crystal & symmetry & system & theory & remark & result \\
\hline
zincblende gallium arsenide & F$\bar{4}$3m & Mo interstitial (Mo$_{i}$) & DD-RSH-CAM & - & no-phonon line energy for hole trapping by the defect in charge state 0 0.98 eV; Franck-Condon shift d$_{FC}$ for capture of a hole by a center of charge 0 0.18 eV; mean energy of the phonons coupled to hole capture by a centre of charge 0 25 meV; lower limit on the Huang–Rhys factor for hole capture by a center of charge 0 7.1; classical hole capture barrier (q = 0) 0.90 eV; E$_{em}$ (radiative h⁺ capture, initial charge 0) 0.80 eV \\
Ruddlesden-Popper barium orthostannate & - & O self-interstitial (O$_{i}$) & r2SCAN with HSE06 band edges & further charges may be stable & no-phonon line energy for hole trapping by the defect in charge state -2 2.67 eV; Franck-Condon shift d$_{FC}$ for capture of a hole by a center of charge -2 0.97 eV; mean energy of the phonons coupled to hole capture by a centre of charge -2 30 meV; lower limit on the Huang–Rhys factor for hole capture by a center of charge -2 32.1; classical hole capture barrier (q = -2) 0.75 eV; E$_{em}$ (radiative h⁺ capture, initial charge -2) 1.70 eV \\
orthorhombic Bi2Se3 & Pnma & As on Se's site, site 4c at 0.37 0.25 0.55 & r2SCAN+rVV10 with HSE06 band edges & - & zero-phonon line for electron capture in charge state 0 1.01 eV; Franck–Condon relaxation energy on electron trapping by the 0 charge state 0.45 eV; avg. phonon energy (e⁻ capture at q = 0) 12 meV; lower-bound Huang-Rhys factor for capture of an electron by the defect with charge 0 39.0; classical electron capture barrier for charge state 0 0.17 eV; free-to-bound emission peak (radiative electron capture, initial q = 0) 0.56 eV \\
CaAl2Si2-type BaMg2As2 & P-3m1 & As vacancy & r2SCAN+rVV10 with HSE06 band edges & further charges may be stable & zero-phonon line for electron capture in charge state +2 1.24 eV; Franck–Condon relaxation energy on electron trapping by the +2 charge state 0.37 eV; avg. phonon energy (e⁻ capture at q = +2) 23 meV; lower-bound Huang-Rhys factor for capture of an electron by the defect with charge +2 15.6; classical electron capture barrier for charge state +2 0.52 eV; free-to-bound emission peak (radiative electron capture, initial q = +2) 0.87 eV \\
rhombohedral magnesium thioaluminate (MgAl$_{2}$S$_{4}$) & R$\bar{3}$m & Al self-interstitial (Al$_{i}$) & r2SCAN+rVV10 with HSE06 band edges & further charges may be stable & zero-phonon line for electron capture in charge state +2 1.85 eV; Franck–Condon relaxation energy on electron trapping by the +2 charge state 0.84 eV; avg. phonon energy (e⁻ capture at q = +2) 39 meV; lower-bound Huang-Rhys factor for capture of an electron by the defect with charge +2 21.8; classical electron capture barrier for charge state +2 0.30 eV; free-to-bound emission peak (radiative electron capture, initial q = +2) 1.00 eV \\
orthorhombic perovskite LaTmO$_{3}$ & - & La-on-Tm antisite defect (La$_{Tm}$) & r2SCAN with HSE06 band edges & further charges may be stable & no-phonon line energy for hole trapping by the defect in charge state -1 5.42 eV; Franck-Condon shift d$_{FC}$ for capture of a hole by a center of charge -1 1.35 eV; mean energy of the phonons coupled to hole capture by a centre of charge -1 41 meV; E$_{em}$ (radiative h⁺ capture, initial charge -1) 4.07 eV; emission FWHM at 300 K for hole capture in charge state -1 0.68 eV \\
tetragonal Sr$_{4}$Bi$_{2}$O & I4/mmm & O vacancy (V$_{O}$) & r2SCAN+rVV10 with HSE06 band edges & further charges may be stable; By its imaginary polar vibration the perfect crystal would distort at 0 K, and these numbers are for the undistorted form & no-phonon line energy for hole trapping by the defect in charge state 0 1.12 eV; Franck-Condon shift d$_{FC}$ for capture of a hole by a center of charge 0 0.27 eV; mean energy of the phonons coupled to hole capture by a centre of charge 0 18 meV; lower limit on the Huang–Rhys factor for hole capture by a center of charge 0 15.5; classical hole capture barrier (q = 0) 0.66 eV; E$_{em}$ (radiative h⁺ capture, initial charge 0) 0.85 eV \\
rhombohedral aluminum carbide & - & Al self-interstitial (Al$_{i}$) & r2SCAN with HSE06 band edges & further charges may be stable & zero-phonon line for electron capture in charge state +3 1.15 eV; Franck–Condon relaxation energy on electron trapping by the +3 charge state 0.39 eV; avg. phonon energy (e⁻ capture at q = +3) 62 meV; lower-bound Huang-Rhys factor for capture of an electron by the defect with charge +3 6.2; classical electron capture barrier for charge state +3 0.37 eV; free-to-bound emission peak (radiative electron capture, initial q = +3) 0.76 eV \\
orthorhombic CaNb$_{2}$O$_{4}$ & Pbcm & O vacancy (V$_{O}$), Wyck. 4d, x/a = 0.49, y/b = 0.64, z/c = 0.25 & HSE06 & - & no-phonon line energy for hole trapping by the defect in charge state -1 1.40 eV; Franck-Condon shift d$_{FC}$ for capture of a hole by a center of charge -1 0.29 eV; mean energy of the phonons coupled to hole capture by a centre of charge -1 55 meV; lower limit on the Huang–Rhys factor for hole capture by a center of charge -1 5.2; classical hole capture barrier (q = -1) 1.07 eV; E$_{em}$ (radiative h⁺ capture, initial charge -1) 1.11 eV \\
cubic potassium telluride (K$_{2}$Te) & Fm$\bar{3}$m & substitutional N on the Te site (N$_{Te}$) & r2SCAN+rVV10 with HSE06 band edges & - & no-phonon line energy for hole trapping by the defect in charge state -1 2.81 eV; Franck-Condon shift d$_{FC}$ for capture of a hole by a center of charge -1 0.39 eV; mean energy of the phonons coupled to hole capture by a centre of charge -1 16 meV; lower limit on the Huang–Rhys factor for hole capture by a center of charge -1 24.6; classical hole capture barrier (q = -1) 3.75 eV; E$_{em}$ (radiative h⁺ capture, initial charge -1) 2.42 eV \\
α-vanadium pentoxide & Pmmn & substitutional C on the O site (C$_{O}$), 2a site at (0.25, 0.25, 0.01) & r2SCAN+rVV10 with HSE06 band edges & further charges may be stable & no-phonon line energy for hole trapping by the defect in charge state +3 1.65 eV; Franck-Condon shift d$_{FC}$ for capture of a hole by a center of charge +3 0.45 eV; mean energy of the phonons coupled to hole capture by a centre of charge +3 74 meV; lower limit on the Huang–Rhys factor for hole capture by a center of charge +3 6.1; classical hole capture barrier (q = +3) 0.79 eV; E$_{em}$ (radiative h⁺ capture, initial charge +3) 1.20 eV \\
tetragonal Zn$_{5}$TeSe$_{4}$ & I$\bar{4}$m2 & Se self-interstitial (Se$_{i}$) & r2SCAN with HSE06 band edges & - & zero-phonon line for electron capture in charge state +1 1.76 eV; Franck–Condon relaxation energy on electron trapping by the +1 charge state 0.32 eV; avg. phonon energy (e⁻ capture at q = +1) 21 meV; lower-bound Huang-Rhys factor for capture of an electron by the defect with charge +1 15.2; classical electron capture barrier for charge state +1 1.66 eV; free-to-bound emission peak (radiative electron capture, initial q = +1) 1.45 eV \\
La2Zr2O7 & Fd-3m & Ce on La's site & r2SCAN with HSE06 band edges & - & no-phonon line energy for hole trapping by the defect in charge state 0 2.82 eV; Franck-Condon shift d$_{FC}$ for capture of a hole by a center of charge 0 0.88 eV; mean energy of the phonons coupled to hole capture by a centre of charge 0 58 meV; lower limit on the Huang–Rhys factor for hole capture by a center of charge 0 15.2; classical hole capture barrier (q = 0) 1.07 eV; E$_{em}$ (radiative h⁺ capture, initial charge 0) 1.94 eV \\
polar orthorhombic hafnium oxide & Pca2$_{1}$ & Hf self-interstitial (Hf$_{i}$) & HSE06 & - & no-phonon line energy for hole trapping by the defect in charge state +3 3.63 eV; mean energy of the phonons coupled to hole capture by a centre of charge +3 66 meV \\
Ca4GeP4 & P42/nmc & O on P's site & r2SCAN with HSE06 band edges & - & no-phonon line energy for hole trapping by the defect in charge state 0 0.59 eV; Franck-Condon shift d$_{FC}$ for capture of a hole by a center of charge 0 0.42 eV \\
rhombohedral GaAlP$_{2}$ & R3m & P-on-Al antisite defect (P$_{Al}$) & r2SCAN with HSE06 band edges & - & no-phonon line energy for hole trapping by the defect in charge state +1 1.17 eV; Franck-Condon shift d$_{FC}$ for capture of a hole by a center of charge +1 0.31 eV; mean energy of the phonons coupled to hole capture by a centre of charge +1 37 meV; lower limit on the Huang–Rhys factor for hole capture by a center of charge +1 8.4; classical hole capture barrier (q = +1) 0.61 eV; E$_{em}$ (radiative h⁺ capture, initial charge +1) 0.87 eV \\
orthorhombic LiNb$_{6}$Cl$_{19}$ & Pmma & H interstitial (H$_{i}$) & r2SCAN+rVV10 with HSE06 band edges & - & no-phonon line energy for hole trapping by the defect in charge state 0 0.85 eV; Franck-Condon shift d$_{FC}$ for capture of a hole by a center of charge 0 0.15 eV; mean energy of the phonons coupled to hole capture by a centre of charge 0 35 meV; lower limit on the Huang–Rhys factor for hole capture by a center of charge 0 4.2; classical hole capture barrier (q = 0) 0.83 eV; E$_{em}$ (radiative h⁺ capture, initial charge 0) 0.70 eV \\
monoclinic CaLaGa$_{3}$S$_{7}$ & P2$_{1}$ & substitutional Y on the Ca site (Y$_{Ca}$) & r2SCAN with HSE06 band edges & - & no-phonon line energy for hole trapping by the defect in charge state -1 2.39 eV; Franck-Condon shift d$_{FC}$ for capture of a hole by a center of charge -1 1.06 eV; mean energy of the phonons coupled to hole capture by a centre of charge -1 22 meV; lower limit on the Huang–Rhys factor for hole capture by a center of charge -1 47.5; classical hole capture barrier (q = -1) 0.42 eV; E$_{em}$ (radiative h⁺ capture, initial charge -1) 1.34 eV \\
monoclinic ZrO2 & P21/c & F on O's site, site 4e at 0.43 0.17 0.66 & r2SCAN with HSE06 band edges & further charges may be stable & no-phonon line energy for hole trapping by the defect in charge state 0 4.80 eV; Franck-Condon shift d$_{FC}$ for capture of a hole by a center of charge 0 0.70 eV; mean energy of the phonons coupled to hole capture by a centre of charge 0 69 meV; lower limit on the Huang–Rhys factor for hole capture by a center of charge 0 10.1; classical hole capture barrier (q = 0) 5.98 eV; E$_{em}$ (radiative h⁺ capture, initial charge 0) 4.10 eV \\
tetragonal tungsten oxytetrabromide (WOBr$_{4}$) & I4 & substitutional Nb on the W site (Nb$_{W}$) & r2SCAN+rVV10 with HSE06 band edges & further charges may be stable & zero-phonon line for electron capture in charge state 0 0.88 eV; Franck–Condon relaxation energy on electron trapping by the 0 charge state 0.57 eV; avg. phonon energy (e⁻ capture at q = 0) 23 meV; lower-bound Huang-Rhys factor for capture of an electron by the defect with charge 0 24.9; classical electron capture barrier for charge state 0 0.04 eV \\
Cu2MoSe4 & P-42m & interstitial Se & r2SCAN+rVV10 with HSE06 band edges & - & zero-phonon line for electron capture in charge state +1 0.93 eV; Franck–Condon relaxation energy on electron trapping by the +1 charge state 0.18 eV; free-to-bound emission peak (radiative electron capture, initial q = +1) 0.75 eV; emission FWHM at 300 K for electron capture in charge state +1 0.23 eV \\
Sr2GaAlSe5 & Cmc21 & Fe on Ga's site & r2SCAN+rVV10 with HSE06 band edges & - & no-phonon line energy for hole trapping by the defect in charge state -1 1.44 eV; Franck-Condon shift d$_{FC}$ for capture of a hole by a center of charge -1 0.37 eV; mean energy of the phonons coupled to hole capture by a centre of charge -1 23 meV; lower limit on the Huang–Rhys factor for hole capture by a center of charge -1 16.0; classical hole capture barrier (q = -1) 0.78 eV; E$_{em}$ (radiative h⁺ capture, initial charge -1) 1.07 eV \\
triclinic C$_{19}$H$_{13}$BrO$_{3}$S & P$\bar{1}$ & H vacancy (V$_{H}$), on the 2i (0.44, 0.95, 0.29) site & r2SCAN+rVV10 with HSE06 band edges & further charges may be stable & no-phonon line energy for hole trapping by the defect in charge state -1 2.35 eV; Franck-Condon shift d$_{FC}$ for capture of a hole by a center of charge -1 0.20 eV; mean energy of the phonons coupled to hole capture by a centre of charge -1 121 meV; classical hole capture barrier (q = -1) 5.89 eV; E$_{em}$ (radiative h⁺ capture, initial charge -1) 2.16 eV; emission FWHM at 300 K for hole capture in charge state -1 0.37 eV \\
orthorhombic AgCu$_{2}$PS$_{4}$ & Pmn2$_{1}$ & substitutional Mg on the Cu site (Mg$_{Cu}$) & r2SCAN with HSE06 band edges & further charges may be stable & no-phonon line energy for hole trapping by the defect in charge state -1 1.95 eV; Franck-Condon shift d$_{FC}$ for capture of a hole by a center of charge -1 0.54 eV; mean energy of the phonons coupled to hole capture by a centre of charge -1 28 meV; lower limit on the Huang–Rhys factor for hole capture by a center of charge -1 18.9; classical hole capture barrier (q = -1) 0.93 eV; E$_{em}$ (radiative h⁺ capture, initial charge -1) 1.41 eV \\